Computed values

Calculations on substitutional Pb on the Bi site in monoclinic ScBiO$_{3}$ (in the growth that favours it most) with r2SCAN with HSE06 band edges yield a formation energy with the Fermi level at midgap of 0.23 eV.

Calculations on orthorhombic Ni$_{2}$TaTe$_{2}$ (space group Pnma) with r2SCAN+rVV10 yield an exfoliation energy of 23.1 meV Å⁻².

Calculations on orthorhombic Bi$_{3}$Mg$_{7}$N$_{2}$ (space group Cmmm) with r2SCAN+rVV10 yield a 6s-projected local density of states at the Fermi level per eV per bismuth atom of 0.018, a 6p-projected local density of states at the Fermi level per eV per bismuth atom of 0.95 and a 2p-projected local density of states at the Fermi level per eV per nitrogen atom of 0.17.

Calculations on Y3ZrCo8 (space group R3m) with r2SCAN yield a magnetic moment per atom of 0.62 Bohr magnetons per atom.

Calculations on cubic IrFeZr$_{2}$ (space group Fm-3m) with r2SCAN yield an average atomic basin volume of zirconium from Bader analysis of 13.4 Å³, an average atomic basin volume of iron from Bader analysis of 16.5 Å³ and an average atomic basin volume of iridium from Bader analysis of 25.6 Å³.

Calculations on rhombohedral WCdZnCaO$_{6}$ (space group R3) with PBEsol yield a lowest ω$_{opt}$(Γ) (< 0 if imaginary) of 57.61 cm-1, a reflectance (589 nm) of 18.80 %, a refractive index at a wavelength of 589 nm of 2.531, an imaginary part of the refractive index at 589 nm of 0.000, a refractive index at a wavelength of 193 nm of 1.961 and an imaginary part of the refractive index at 193 nm of 0.829.

With HSE06+SOC, we obtain for holes in Zn2TeSe (space group I-42d) a Seebeck coefficient (1e+18 cm⁻³ doping, 300 K) of 454 uV/K, a Seebeck coefficient (1e+19 cm⁻³ doping, 300 K) of 268 uV/K, a Seebeck coefficient (1e+20 cm⁻³ doping, 300 K) of 119 uV/K and a Seebeck coefficient (1e+21 cm⁻³ doping, 300 K) of 35 uV/K.

With r2SCAN+rVV10, we obtain for the (1 2 1) face of tetragonal Pd$_{2}$La$_{2}$O$_{5}$ (space group P4$_{2}$/m) a γ$_{surf}$ of 1.42 J/m².